Simulation summary

With LDA, we obtain for LiBa4B3N6 [Im-3m, No. 229] a unit cell volume (Z = 2) of 455.3 Å³.
Calculations on copper(II) pyrovanadate (Cu2V2O7) [Fdd2, No. 43] with r2SCAN yield a unit cell volume of 1123 Å³ and a number of atoms in the cell of 88.